{"compound": "Ni6SnPb", "space_group": "Cmmm", "method": "r²SCAN", "unit-cell volume [Å³]": 206.9, "number of formula units Z": 2, "volume per atom [Å³]": 12.93}
{"compound": "ZrTiO4", "space_group": "Pc", "method": "CHGNet 0.3.0 (machine-learned potential)", "unit-cell volume [Å³]": 136.6, "number of atoms in the cell": 12, "volume per atom [Å³]": 11.38}
{"compound": "VAu2", "space_group": "Cmcm", "method": "PBE", "unit-cell volume [Å³]": 201.0, "number of atoms in the cell": 12}
{"compound": "MgAu5As", "space_group": "P4/mmm", "method": "MACE-MPA-0 (machine-learned potential)", "unit-cell volume (Z = 1) [Å³]": 134.6}
{"compound": "CsGaTe2", "space_group": "C2", "method": "PBEsol", "unit-cell volume [Å³]": 729.5, "number of formula units Z": 4}
{"compound": "Ni3Fe", "space_group": "Pmmn", "method": "EAM (force field)", "unit-cell volume (8 atoms) [Å³]": 84.36}
{"compound": "NiAg2Cu2Ir2", "space_group": "Cm", "method": "r²SCAN", "unit-cell volume [Å³]": 192.8, "number of atoms in the cell": 14, "volume per atom [Å³]": 13.77}
{"compound": "In6N2P3As", "space_group": "P3m1", "method": "PBEsol", "unit-cell volume [Å³]": 267.5, "number of atoms in the cell": 12, "volume per atom [Å³]": 22.29}
{"compound": "BaO", "space_group": "F-43m", "method": "r2SCAN+rVV10", "unit-cell volume [Å³]": 205.0, "number of atoms in the cell": 8, "volume per atom [Å³]": 25.63}
{"compound": "MnFe4", "space_group": "I4/mmm", "method": "PBE", "remark": "doubtful", "unit-cell volume [Å³]": 113.3, "number of atoms in the cell": 10}
{"compound": "GeSi3", "space_group": "I-42d", "method": "r2SCAN+rVV10", "unit-cell volume [Å³]": 329.6, "number of formula units Z": 4, "volume per atom [Å³]": 20.60}
{"compound": "Hf5Ga2C3", "space_group": "R-3m", "method": "PBEsol", "unit-cell volume (hexagonal axes) [Å³]": 456.3, "number of atoms in the cell": 30, "volume per atom [Å³]": 15.21}